{"compound": "NaCuO2", "space_group": "C2/m", "system": "temperature: 300, mass of: Na, mass: 62.0", "method": "Boltzmann equation in the hybrid HSE06, with Na's mass set to 62", "average κL at room temperature (HSE06 BTE, one element's mass modified) [W/mK]": 12.89, "lattice thermal conductivity along the most conductive direction at room temperature from the Boltzmann transport equation (HSE06, atomic mass of one element changed) [W/mK]": 28.34, "lattice thermal conductivity along the least conductive direction at room temperature (BTE, HSE06, atomic mass of one element changed) [W/mK]": 3.65, "phonon thermal conductivity anisotropy (highest/lowest direction) at room temperature from the Boltzmann equation in HSE06, with mass substitution on one element": 7.77, "directionally averaged lattice thermal conductivity of the isotopically pure crystal at room temperature from the Boltzmann transport equation using HSE06, with an altered atomic mass for one element [W/mK]": 13.01, "average phonon linewidth-to-frequency ratio at room temperature from the HSE06 Boltzmann transport equation with the mass of one element altered [%]": 2.58}